Calculated properties

According to PBEsol, CaMgMnO4 [#42] has a unit cell volume (28 atoms) of 299.1 Å³.
According to SevenNet-l3i5+D3(BJ) (machine-learned potential), HfZrO4 [Cmmm] has a conventional cell volume of 154.3 Å³ and a number of atoms in the cell of 12.
At the r2SCAN level, Pb2SnSSe2 [I4mm] shows a conventional cell volume (Z = 2) of 337.1 Å³.
According to LDA, TaNiSb [#194] has a unit cell volume of 93.25 Å³ and a number of formula units Z of 2.
At the PBE level, BaOsO3 [R-3m] shows a conventional cell volume (hexagonal axes, 45 atoms) of 643.5 Å³.
At the MACE-MPA-0 (machine-learned potential) level, MgAl7 [#187] shows a volume of the unit cell (8 atoms) of 137.4 Å³.
At the PET-OMat-S (machine-learned potential) level, FeAsP [P2/m] shows a unit-cell volume of 83.95 Å³ and a number of atoms in the cell of 6.
At the HSE06 level, sulvanite-type Cu3NbSe4 shows a unit-cell volume of 188.7 Å³, a number of formula units Z of 1 and a volume per atom of 23.59 Å³.